First-principles data

MoPdPt6 (space group P4/mmm) by r²SCAN → states at the Fermi level per eV per atom of its element (Mo 4d) 1.06, states at the Fermi level per eV per atom of its element (Pd 4d) 0.70, states at the Fermi level per eV per atom of its element (Pt 5d) 0.80
Y2AgIn2 (space group C2/m) by r²SCAN → states at the Fermi level per eV per atom of its element (Y 4d) 0.82, states at the Fermi level per eV per atom of its element (Ag 4d) 0.061, states at the Fermi level per eV per atom of its element (In 5s) 0.015, states at the Fermi level per eV per atom of its element (In 5p) 0.36
Ti4VNi3 (space group P4/mmm) by r²SCAN → states at the Fermi level per eV per atom of its element (Ti 3d) 1.21, states at the Fermi level per eV per atom of its element (V 3d) 0.89, states at the Fermi level per eV per atom of its element (Ni 3d) 0.69
Hf3Se (space group I-4) by r²SCAN → states at the Fermi level per eV per atom of its element (Hf 5d) 0.69, states at the Fermi level per eV per atom of its element (Se 4p) 0.079
Y4RhGa (space group C2/c) by r²SCAN → states at the Fermi level per eV per atom of its element (Y 4d) 0.73, states at the Fermi level per eV per atom of its element (Rh 4d) 0.12, states at the Fermi level per eV per atom of its element (Ga 4s) 0.022, states at the Fermi level per eV per atom of its element (Ga 4p) 0.26
Ca8AgGa2 (space group C2/m) by r²SCAN → states at the Fermi level per eV per atom of its element (Ca 3d) 0.44, states at the Fermi level per eV per atom of its element (Ag 4d) 0.021, states at the Fermi level per eV per atom of its element (Ga 4s) 0.010, states at the Fermi level per eV per atom of its element (Ga 4p) 0.59
Fe3Co2 (space group R-3m) by r²SCAN → states at the Fermi level per eV per atom of its element (Fe 3d) 0.37, states at the Fermi level per eV per atom of its element (Co 3d) 0.28
Ta2MoCr (space group P4/mmm) by r²SCAN → states at the Fermi level per eV per atom of its element (Ta 5d) 0.52, states at the Fermi level per eV per atom of its element (Mo 4d) 0.82, states at the Fermi level per eV per atom of its element (Cr 3d) 1.09
Th4PdPt3 (space group Pmm2) by r²SCAN → states at the Fermi level per eV per atom of its element (Th 6d) 0.65, states at the Fermi level per eV per atom of its element (Th 5f) 0.20, states at the Fermi level per eV per atom of its element (Pd 4d) 0.099, states at the Fermi level per eV per atom of its element (Pt 5d) 0.10
Mn2PuSe4 (space group Cmcm) by r²SCAN → states at the Fermi level per eV per atom of its element (Mn 3d) 0.22, states at the Fermi level per eV per atom of its element (Pu 6d) 0.15, states at the Fermi level per eV per atom of its element (Pu 5f) 1.22, states at the Fermi level per eV per atom of its element (Se 4p) 0.35
ZrRh2Si2 (space group I4/mmm) by r²SCAN → states at the Fermi level per eV per atom of its element (Zr 4d) 0.73, states at the Fermi level per eV per atom of its element (Rh 4d) 0.30, states at the Fermi level per eV per atom of its element (Si 3p) 0.13
Ti2Rh5P (space group Pbam) by r²SCAN → states at the Fermi level per eV per atom of its element (Ti 3d) 0.057, states at the Fermi level per eV per atom of its element (Rh 4d) 0.12, states at the Fermi level per eV per atom of its element (P 3p) 0.029